Calculated properties

cubic Na$_2$KSb (space group Fm-3m)
functional: r²SCAN+rVV10
phonon free energy at 50 K: 20 meV per atom
phonon free energy at 100 K: 14 meV per atom
phonon free energy at 200 K: -12 meV per atom
phonon free energy at 298 K: -51 meV per atom
phonon free energy at 600 K: -212 meV per atom
phonon free energy at 1000 K: -486 meV per atom

tetragonal Al$_2$SeS$_2$ (space group I4$_1$md), at 300 K
functional: r²SCAN+rVV10
lattice thermal conductivity along the a axis: 4.9 W m-1 K-1
b-axis lattice thermal conductivity: 4.9 W m-1 K-1
lattice thermal conductivity along [001]: 5.1 W m-1 K-1

monoclinic NaK$_2$RbI$_4$ (space group P2/m)
functional: r²SCAN+rVV10
conduction-band density-of-states effective mass: 0.33 mₑ
CB effective density of states at 300 K: 4.8e+18 per cm³
E$_{CB2}$ − E$_{CB1}$: 0.85 eV
effective mass (holes): 2.4 mₑ
DOS effective mass m*$_{DOS}$ (holes): 3.9 mₑ
effective density of states for holes at T = 300 K: 2e+20 per cm³

Mg2MnWO6 (space group R3)
functional: r²SCAN+U
isochoric specific heat capacity (298 K): 0.488 J/g·K